Simulation summary

La(CN2)F (Cmcm)
functional: DFT (r2SCAN)
vibrational entropy (50 K): 7.0 J/(mol K)
vibrational entropy (100 K): 28.0 J/(mol K)
vibrational entropy (200 K): 71.0 J/(mol K)
vibrational entropy (298 K): 104.5 J/(mol K)
vibrational entropy (600 K): 174.5 J/(mol K)
vibrational entropy (1000 K): 232.0 J/(mol K)

La2Nd2H (P4/mmm)
functional: r2SCAN+rVV10
energy above hull: 30 meV/atom
states at Fermi level: 0.98 per eV per atom
unenhanced Sommerfeld coefficient: 11.55 mJ/(mol K²)
density: 6.61 g/cm³

CaMgBi (I4/mmm)
functional: r2SCAN+rVV10
energy above hull: 22 meV/atom
cohesive energy: 2.92 eV/atom
states at Fermi level: 0.19 per eV per atom
unenhanced Sommerfeld coefficient: 1.32 mJ/(mol K²)
density: 5.43 g/cm³
formation energy with spin-orbit coupling: -0.708 eV/atom

a-Se0.75As0.19Ge0.06
functional: r2SCAN+rVV10
remark: a learned potential made the glass
vibrational entropy at 300 K: 5.12 k_B per atom
zero-point energy: 26.0 meV/atom

SrTiO3 (P21/m)
functional: DFT (r2SCAN)
vibrational entropy (50 K): 8.0 J/(mol K)
vibrational entropy (100 K): 29.0 J/(mol K)
vibrational entropy (200 K): 71.0 J/(mol K)
vibrational entropy (298 K): 106.0 J/(mol K)
vibrational entropy (600 K): 181.0 J/(mol K)
vibrational entropy (1000 K): 242.0 J/(mol K)
experimental value: SrTiO3 (Pm-3m): standard entropy 25.9 cal/(mol K) (298 K)

Ho3Ni6Ga2 (Im-3m)
functional: DFT (r2SCAN)
energy above hull: 0.0 meV/atom
states at Fermi level: 0.61 per eV per atom
unenhanced Sommerfeld coefficient: 15.8 mJ/(mol K²)
density: 9.64 g/cm³

Ca3Mn2N4 (C2/m)
functional: DFT (r2SCAN)
energy above hull: 44 meV/atom
cohesive energy: 4.46 eV/atom
states at Fermi level: 0.31 per eV per atom
unenhanced Sommerfeld coefficient: 6.57 mJ/(mol K²)
density: 3.73 g/cm³

TlHoTe2 (R-3m)
functional: r2SCAN+rVV10
vibrational entropy (50 K): 46.8 J/(mol K)
vibrational entropy (100 K): 100.4 J/(mol K)
vibrational entropy (200 K): 164.8 J/(mol K)
vibrational entropy (298 K): 203.6 J/(mol K)
vibrational entropy (600 K): 272.8 J/(mol K)
vibrational entropy (1000 K): 324.0 J/(mol K)

Na2LaRuO6 (Fm-3m)
functional: PBEsol+DMFT
electronic heat capacity coefficient γ: 15.85 mJ/(mol K²)

Mg2CrRh9 (P4/mmm)
functional: DFT (r2SCAN)
energy above hull: 42 meV/atom
cohesive energy: 4.84 eV/atom
states at Fermi level: 0.91 per eV per atom
unenhanced Sommerfeld coefficient: 25.7 mJ/(mol K²)
density: 10.17 g/cm³

TiIrGe (F-43m)
functional: PBEsol+DMFT
electronic heat capacity coefficient γ: 12.612 mJ/(mol K²)

La2IrPd (Amm2)
functional: DFT (r2SCAN)
energy above hull: 23 meV/atom
cohesive energy: 5.60 eV/atom
states at Fermi level: 0.53 per eV per atom
unenhanced Sommerfeld coefficient: 5.04 mJ/(mol K²)
density: 9.73 g/cm³
formation energy with spin-orbit coupling: -0.808 eV/atom